{"compound": "TlGeCl3", "space_group": "Pna21, #33", "method": "r²SCAN+rVV10", "total magnetization per formula unit [Bohr magnetons]": 0.00}
{"compound": "Tl2VCl5", "space_group": "P4/mmm", "method": "r²SCAN+U", "total magnetization per formula unit [Bohr magnetons]": 0.00}